DFT results

When a germanium vacancy in Ga2 Ge1 Te1 in I4̄2d is calculated with r²SCAN+rVV10 with HSE06 band edges, the trap level E_t − E_v (0/-1) is 0.37 eV, the trap depth E_c − E_t (0/-1) is 0.77 eV, the trap level E_t − E_v (-1/-2) is 0.59 eV and the trap depth E_c − E_t (-1/-2) is 0.55 eV.
We ran DD-RSH-CAM on Ag vacancy in AgZnGaTe3 in Cm and found that its trap level E_t − E_v (0/-1) is 0.03 eV and its trap depth E_c − E_t (0/-1) is 1.21 eV.
When fluorine at the oxygen position in orthorhombic BiBO (site 4a at 0.21 0.31 0.54) is calculated with r²SCAN with HSE06 band edges (remark: further charges may be stable), the trap level E_t − E_v (+1/0) is 4.19 eV and the trap depth E_c − E_t (+1/0) is 1.18 eV.
We ran r2SCAN on magnesium at the zirconium position complexed with silicon at the zirconium position in m-zirconium oxide (remark: the host may rearrange around Mg_Zr–Si_Zr(0)) and found that its trap level E_t − E_v (0/-2) is 0.86 eV.
When lithium at the cadmium position in copper cadmium gallium sulfide CuCdGaS₃ in Cm is calculated with r²SCAN with HSE06 band edges, the trap level E_t − E_v (0/-1) is 0.07 eV and the trap depth E_c − E_t (0/-1) is 1.35 eV.
When Si on N's site in Ca4SiN4 in P21/c (site 4e at 0.4 0.53 0.6) is calculated with r²SCAN with HSE06 band edges (remark: further charges may be stable), the trap level E_t − E_v (+3/+2) is 0.04 eV, the trap depth E_c − E_t (+3/+2) is 2.43 eV, the trap level E_t − E_v (+2/+1) is 0.70 eV, the trap depth E_c − E_t (+2/+1) is 1.76 eV, the trap level E_t − E_v (+1/0) is 1.39 eV and the trap depth E_c − E_t (+1/0) is 1.07 eV.
When cobalt at the magnesium position in double perovskite barium magnesium tungstate is calculated with r²SCAN with HSE06 band edges (remark: further charges may be stable), the trap level E_t − E_v (+3/+2) is 1.15 eV, the trap depth E_c − E_t (+3/+2) is 3.17 eV, the trap level E_t − E_v (+2/+1) is 1.28 eV, the trap depth E_c − E_t (+2/+1) is 3.04 eV, the trap level E_t − E_v (+1/0) is 1.82 eV and the trap depth E_c − E_t (+1/0) is 2.50 eV.
We ran DD-RSH-CAM on a native oxygen interstitial in Ge1 O5 Pb3 in P2₁ (remark: further charges may be stable) and found that its trap level E_t − E_v (+2/0) is 1.21 eV, its trap depth E_c − E_t (+2/0) is 2.75 eV, its trap level E_t − E_v (0/-2) is 2.07 eV and its trap depth E_c − E_t (0/-2) is 1.89 eV.
We ran r²SCAN with HSE06 band edges on phosphorus at the silicon position in olivine-type calcium thiosilicate and found that its trap level E_t − E_v (+1/-1) is 2.61 eV, its trap depth E_c − E_t (+1/-1) is 1.64 eV, its trap level E_t − E_v (-1/-2) is 4.13 eV, its trap depth E_c − E_t (-1/-2) is 0.12 eV, its trap level E_t − E_v (-2/-3) is 4.18 eV and its trap depth E_c − E_t (-2/-3) is 0.07 eV.
We ran r²SCAN with HSE06 band edges on Al on Te's site in γ-TeO2 in P212121 (remark: further charges may be stable) and found that its trap level E_t − E_v (-1/-3) is 3.58 eV and its trap depth E_c − E_t (-1/-3) is 0.67 eV.
We ran DD-RSH-CAM on a fluorine vacancy in cubic perovskite caesium calcium fluoride in Pm3̄m and found that its trap level E_t − E_v (+1/0) is 9.53 eV, its trap depth E_c − E_t (+1/0) is 3.37 eV, its trap level E_t − E_v (0/-1) is 11.34 eV and its trap depth E_c − E_t (0/-1) is 1.56 eV.
We ran HSE06 on aluminum at the germanium position complexed with nitrogen at the oxygen position in rutile germanium oxide in P4₂/mnm (remark: Al_Ge–N_O(+3) has rearranged away from the named sites) and found that its trap level E_t − E_v (+3/-1) is 1.14 eV and its trap depth E_c − E_t (+3/-1) is 2.60 eV.